Task: estimate the DFT-r2SCAN result for BiO7Y3 (Cmcm, No. 63).
Answer: volume of the conventional unit cell 609.7 Å³ and number of atoms in the cell 44

Q: What does r2SCAN+rVV10 give for GeSb4Se4 (P-3m1, No. 164)?
A: The volume of the conventional unit cell (9 atoms) is 245.2 Å³.

Q: What does DFT-HSE06 give for Mg3Cd2ZnSe6 (P-4m2)?
A: The volume of the conventional unit cell is 319.2 Å³ and the number of atoms in the cell is 12.

Task: estimate the r2SCAN+D3(BJ) result for AlIn3N6Sc2 (C2/m, No. 12).
Answer: volume of the conventional unit cell 273.3 Å³ and number of atoms in the cell 24

Task: estimate the DFT-HSE06 result for Cs2KO6Os (Fmm2, No. 42).
Answer: volume of the conventional unit cell 762.8 Å³ and number of atoms in the cell 40

Q: What does DFT-PBE give for Cu3Li3P2 (R3m, No. 160)?
A: The volume of the conventional unit cell (hexagonal axes) is 289.4 Å³, the number of formula units Z is 3 and the volume per atom is 12.06 Å³.

Q: What does DFT (LDA) give for Ag2Al2CoCuTi2 (P-4m2, No. 115)?
A: The volume of the conventional unit cell is 111.7 Å³, the number of formula units Z is 1 and the volume per atom is 13.96 Å³.

Task: estimate the DFT-r2SCAN result for AgIrS2 (R-3m, No. 166).
Answer: volume of the conventional unit cell (hexagonal axes) 235.3 Å³, number of formula units Z 3 and volume per atom 19.61 Å³

Q: What does PET-MAD-S 1.6+D3(BJ) (machine-learned potential) give for Sr2H4SeS3 (Cm)?
A: The volume of the conventional unit cell is 446.5 Å³ and the number of formula units Z is 2.

Task: estimate the optB86b-vdW result for TiVW (I4mm, No. 107).
Answer: volume of the conventional unit cell 90.63 Å³ and number of formula units Z 2

Q: What does DFT-HSE06 give for Cs2NaTlF6 (Fm-3m)?
A: The volume of the conventional unit cell is 748.4 Å³ and the number of formula units Z is 4.

Q: What does DFT-r2SCAN give for BaLaCuSe3 (Pnma)?
A: The volume of the conventional unit cell (24 atoms) is 676.1 Å³.

Q: What does r2SCAN+rVV10 give for Br6PuRb3 (P2_1/c, No. 14)?
A: The volume of the conventional unit cell is 773.6 Å³ and the number of atoms in the cell is 20.

Q: What does DFT-r2SCAN give for Sr2Sn3O8 (C2/m)?
A: The volume of the conventional unit cell (Z = 2) is 388.4 Å³.

Task: estimate the DFT-PBEsol result for TiAgAuGa (P4/nmm).
Answer: volume of the conventional unit cell 131.5 Å³, number of formula units Z 2 and volume per atom 16.44 Å³

Task: estimate the MACE-MPA-0 (machine-learned potential) result for AgO3W (Pm-3m, No. 221).
Answer: volume of the conventional unit cell 64.50 Å³ and number of formula units Z 1

Q: What does PET-OMAD-S (machine-learned potential) give for C4Si2TaTi (P3m1, No. 156)?
A: The volume of the conventional unit cell is 95.68 Å³ and the number of atoms in the cell is 8.

Task: estimate the DFT-r2SCAN result for LiAg3HfS4 (P-43m).
Answer: volume of the conventional unit cell (Z = 1) 216.8 Å³ and volume per atom 24.09 Å³

Q: What does r2SCAN+rVV10 give for FeOCl (P2/c)?
A: The volume of the conventional unit cell (6 atoms) is 96.88 Å³.

Task: estimate the DFT-r2SCAN result for Ba2IrLa (R3m, No. 160).
Answer: volume of the conventional unit cell (hexagonal axes) 540.8 Å³ and number of formula units Z 3

Q: What does DFT-PBE give for bcc Au?
A: The volume of the conventional unit cell is 36.58 Å³ and the number of atoms in the cell is 2.

Q: What does DFT-PBEsol give for As3NbSc2 (I4/mmm, No. 139)?
A: The volume of the conventional unit cell is 226.8 Å³ and the number of formula units Z is 2.

Task: estimate the r2SCAN+rVV10 result for BrLa5Sb4 (Immm, No. 71).
Answer: volume of the conventional unit cell (Z = 2) 674.6 Å³

Q: What does PBE+U give for Ca5Fe2V3O14 (P1)?
A: The volume of the conventional unit cell is 307.4 Å³ and the number of atoms in the cell is 24.